Calculated properties

Q: What does HSE06 + spin-orbit coupling give for mobile electrons in SbSe2 (space group C2/m)?
A: The maximum PF/τ at room temperature with a Seebeck coefficient of at least 100 μV/K in magnitude is 4.5 ×10¹⁰ W/(m K² s).

Task: estimate the HSE06 + spin-orbit coupling result for electrons in SrPdPt2O6 (space group Cmmm).
Answer: largest ratio of power factor to scattering time at room temperature 5.2 ×10¹⁰ W/(m K² s), largest ratio of power factor to scattering time at 600 K 15 ×10¹⁰ W/(m K² s) and largest ratio of power factor to scattering time at 900 K 30 ×10¹⁰ W/(m K² s)

Task: estimate the r2SCAN + spin-orbit coupling result for holes in Mg2Te3O8 (space group C2/c).
Answer: largest ratio of power factor to scattering time at room temperature 15 ×10¹⁰ W/(m K² s) and largest ratio of power factor to scattering time at 600 K 21 ×10¹⁰ W/(m K² s)

Task: estimate the r2SCAN + spin-orbit coupling result for electrons in Pt2SeS3 (space group C2/m) (remark: The undoped crystal's own electrons and holes change the coefficient by 10 μV/K or more up to 10¹⁸ per cm³ at 900 K, and the second set's often at heavier doping and lower temperature too. Those values hang on the gap, and on giving electrons and holes the same relaxation time. r2SCAN usually makes a gap too narrow. HSE06 gives these bands a gap of 1.45 eV).
Answer: largest ratio of power factor to scattering time at room temperature 22 ×10¹⁰ W/(m K² s), largest ratio of power factor to scattering time at 600 K 58 ×10¹⁰ W/(m K² s) and largest ratio of power factor to scattering time at 900 K 85 ×10¹⁰ W/(m K² s)